Within r2SCAN+U+rVV10 shifted to the HSE06 gap, triclinic C2H7K2NO13V2 (P-1) is found to have a refractive index at long wavelengths of 1.75, an electronic permittivity of 3.06, a refractive index at 589 nm of 1.78, a birefringence at long wavelengths of 0.083, a birefringence at 589 nm of 0.098 and a Abbe number of 29.

Within r2SCAN meta-GGA, tetragonal V2Au3 (P4/nmm) is found to have a states at the Fermi level per eV per atom of its element (V 3d) of 0.90 and a states at the Fermi level per eV per atom of its element (Au 5d) of 0.078.

Within GGA-PBEsol, rhombohedral Sc8Si4TeSe3 (R-3m) is found to have a shear modulus (Hill average) of 42.10 GPa, a Young's modulus (Hill average) of 107.5 GPa, an elastic constant C11 of 126.0 GPa, an elastic constant C12 of 49.46 GPa, an elastic constant C13 of 60.26 GPa and an elastic constant C33 of 129.2 GPa.

Within HSE12s, tetragonal InPdCu2Sn8 (I4/mmm) is found to have a calculated band gap of 0.0 eV.

Within r2SCAN+U+rVV10, monoclinic K3CrBr6 (P21/c) is found to have a field gradient Vzz (Cr) of 0.58 ×10²¹ V/m², a field gradient's asymmetry (Cr) of 0.28, a quadrupole coupling size (Cr) of 2.11 MHz and a highest NQR line (Cr) of 1.07 MHz.

Within r2SCAN shifted to the HSE06 gap, monoclinic Na2LiUS4 (P2/m) is found to have a refractive index at 589 nm (at 48° from c) of 2.19, a refractive index at 589 nm (along b) of 2.41 and a refractive index at 589 nm (at 30° from a) of 2.53.

VCr3Ir12 (P4/mmm) was studied in r2SCAN meta-GGA, where its magnetisation equals 0.23 T and its spin polarisation at Fermi level equals 44 %.

Within r2SCAN+SOC, CuBe2 (Fd-3m) (remark: The undoped crystal's own electrons and holes change the coefficient by 10 μV/K or more up to 10²¹ per cm³ at 300 K, up to 10²¹ at 600 K and up to 10²¹ at 900 K, and the second set's often at heavier doping and lower temperature too. Those values, of which some even have their sign reversed, hang on the overlap, and on giving electrons and holes the same relaxation time. r2SCAN can close a real gap) is found to have a undoped carriers of each sign (300 K) of 5e+21 per cm³, a undoped carriers of each sign (600 K) of 5e+21 per cm³ and a undoped carriers of each sign (900 K) of 5.1e+21 per cm³.